We ran r²SCAN on DyPt3B (#99) and found that its perceptual lightness L* is 83, its a* value is 2, its CIE 1976 b* coordinate is 2 and its metric chroma C*ab is 3.

When Sc3RuPt2 (#123) is calculated with r²SCAN, the DOS(EF) is 0.33 per eV per atom.

We ran r²SCAN on Zr2Ni5Rh (Pbam) and found that its Zr 4d PDOS at EF (states/eV/Zr atom) is 0.13, its Ni 3d PDOS at EF (states/eV/Ni atom) is 0.57 and its Rh 4d PDOS at EF (states/eV/Rh atom) is 0.54.

When RhAg2Au8 (#12) is calculated with r²SCAN, the imaginary dielectric function ε2 (interband only) at 3 eV is 8.5 and the imaginary dielectric function ε2 (interband only) at 5 eV is 5.1.

We ran rSCAN on Na2AgF3 (#164) and found that its theoretical minimum direct energy gap is 2.480 eV.

When copper(II) tantalate (CuTa2O6) (#2) (300 K) is calculated with r²SCAN, the lattice thermal conductivity (kL) is 9.9 W/m-K, the lattice thermal conductivity κl in the absence of isotopic disorder is 9.9 W/m-K, the lattice thermal conductivity at a crystallite size of 100 nm is 6.3 W/m-K, the thermal diffusivity of the lattice is 3.9 mm²/s, the isochoric heat capacity per unit volume is 2.50 MJ/(m³ K) and the heat-capacity-weighted mean anharmonic linewidth relative to frequency (%) is 1.6.

When glassy (Sn0.7Si0.3)O2 is calculated with r²SCAN+rVV10 (remark: a learned potential made the glass), the mass density (ρ) is 5.28 g/cm^3.

We ran r²SCAN+rVV10 on MoTeS (#186) and found that its atomic volume is 21.4 Å3/atom.

When mobile electrons in Ca(PF6)F (#2) is calculated with HSE06+SOC, the thermoelectric power at 900 K and a carrier density of 1e+18 cm⁻³ is -577 uV/K, the thermoelectric power at 900 K and a carrier density of 1e+19 cm⁻³ is -380 uV/K and the thermoelectric power at 900 K and a carrier density of 1e+20 cm⁻³ is -191 uV/K.

We ran r²SCAN+D3(BJ) on Mg2CdSn3O6 (#8) and found that its formation energy from the elements is -1.83 eV atom⁻¹.

When Ba3Ga2Pb2 (#71) is calculated with r²SCAN, the unscreened plasma frequency is 2.09 eV, the root mean square (RMS) electron velocity on the Fermi surface is 4.38 ×10⁵ m/s, the ρλ is 51.0 ×10⁻¹⁶ Ω m², the lowest free-carrier plasma energy is 0.89 eV, the max. plasma freq. is 2.70 eV and the resistivity scaling figure of merit ρλ for the best axis is 31.2 ×10⁻¹⁶ Ω m².

When mobile electrons in potassium cyanide (KCN) (#59) is calculated with HSE06+SOC, the (PF/τ)_max (300 K) is 9.8 ×10¹⁰ W/(m K² s), the (PF/τ)_max (600 K) is 29 ×10¹⁰ W/(m K² s) and the (PF/τ)_max (900 K) is 47 ×10¹⁰ W/(m K² s).

When an antimony self-interstitial in ordered Ga0.25Al0.75Sb (#215) is calculated with HSE06 (remark: further charges may be stable), the E(+/−) - E_VBM is 0.83 eV and the E_CBM - E(+/−) is 0.29 eV.

We ran r²SCAN+rVV10 with HSE06 band edges on a vacancy on the boron sublattice in RbBSe3 (#14) (remark: further charges may be stable) and found that its unpaired-spin count for q = +1 is 0.00, its unpaired-spin count for q = 0 is 1, its unpaired-spin count for q = -1 is 0.00, its unpaired-spin count for q = -2 is 1 and its unpaired-spin count for q = -3 is 0.00.

When LaRhC2 (P41) is calculated with r²SCAN+rVV10, the atomic volume is 15.0 Å3/atom.

We ran HSE06 on BaSrCuZn (#160) (in the BaSrPtZn lattice) (remark: doubtful) and found that its mean Fermi speed is 4.705 10⁵ m/s.